DFT results

Compound & Space group & Functional & Result \\
\hline
ScInS3 & P21/m & r²SCAN+rVV10 & nearest neighbours (In–S) 2.39 Å; nearest neighbours (Sc–S) 2.54 Å \\
RbCuHgCl$_4$ & P2$_1$/m & r²SCAN+rVV10 & nearest neighbours (Cu–Cl) 2.24 Å; nearest neighbours (Hg–Cl) 2.43 Å; nearest neighbours (Rb–Cl) 3.18 Å \\